According to r2SCANh, perovskite SrHfS3 (Pnma) has a formation energy of -2.13 eV atom⁻¹.
At the r2SCAN level, AgBaGeIn$_{2}$ (I4mm, No. 107) shows a compression modulus of 50 GPa.
According to r2SCAN, Au$_{3}$La$_{3}$Mg$_{2}$Sn (Amm2, No. 38) has a real relative permittivity (n² − k²) at 633 nm of -3.2 and an imaginary part of the relative permittivity at 633 nm of 21.
At the G0W0 from r2SCAN level, MgN$_{2}$Zr (I4$_{1}$/amd, No. 141) shows a theoretical E$_{g}$^G₀W₀ of 1.66 eV.
At the r2SCAN level, AsCo$_{15}$Ge$_{16}$Mg$_{16}$ (I$\bar{4}$2m, No. 121) shows a magnetic moment per atom of 0.00 μ_B/atom.
According to WC, AuLiPd$_{6}$ (P4/mmm, No. 123) has a mean density of states in a window of roughly ±0.2 eV centred on E$_{F}$ of 1.036 states/eV per atom.
According to r2SCAN+rVV10 with HSE06 band edges, a Sb$_\text{As}$ center in ordered GaSb$_{0.25}$As$_{0.75}$ (P$\bar{4}$3m, No. 215) (in the growth that favours it most) has a formation energy in the 0 charge state with the Fermi level at the valence band maximum of 0.02 eV.
According to OFR2, Co$_{2}$La (Fd$\bar{3}$m, No. 227) (spins alternating (001) planes) (remark: doubtful) has a magnetic moment per atom of 0.00 μ_B/atom.
According to PBEsol, ordered Sc$_{0.25}$In$_{0.5}$Al$_{0.25}$N (P2/m, No. 10) has a lowest Γ-point phonon frequency excluding acoustic modes (imaginary reported as negative) of 123.6 1/cm, a ⟨ε$_{∞}$⟩ of 8.596 and an orientationally averaged refractive index in the long-wavelength limit of 2.932.
At the r2SCAN+rVV10 level, C$_{12}$Ca (P6/mmm, No. 191) shows an average partial charge on calcium by Bader partitioning of 1.32 e and an average partial charge on carbon by Bader partitioning of -0.11 e.
According to r2SCAN, MgP$_{3}$Rh$_{4}$Sr$_{2}$ (P$\bar{4}$m2, No. 115) has a density of states at the Fermi level of 0.41 per eV per atom.
At the r2SCAN+rVV10 level, a-Sn$_{0.54}$Zn$_{0.23}$Zr$_{0.14}$W$_{0.09}$O$_{1.86}$ (remark: a learned potential made the glass) shows a harmonic vibrational heat capacity per unit mass at 100 K of 0.168 J/(g K), a harmonic vibrational heat capacity per unit mass at 150 K of 0.248 J/(g K), a harmonic vibrational heat capacity per unit mass at 200 K of 0.310 J/(g K), a harmonic vibrational heat capacity per unit mass at 250 K of 0.357 J/(g K), a harmonic vibrational heat capacity per unit mass at 300 K of 0.391 J/(g K) and a harmonic vibrational heat capacity per unit mass at 400 K of 0.435 J/(g K).